Simulation summary

| crystal | symmetry | method | result |
|---|---|---|---|
| ScYCF2 | R-3m | r2SCAN+rVV10 | volume of the conventional unit cell (hexagonal axes) 417.0 Å³; number of atoms in the cell 30 |
| SnMg3P2Se2 | Pnma | r2SCAN+rVV10 | volume of the conventional unit cell 753.6 Å³; number of atoms in the cell 32 |
| Mo3W5 | Pm | r2SCAN | volume of the conventional unit cell 128.4 Å³; number of formula units Z 1; volume per atom 16.05 Å³ |
| Ti4Pb2O9F2 | C2/m | PET-OMat-S (machine-learned potential) | volume of the conventional unit cell (34 atoms) 438.2 Å³ |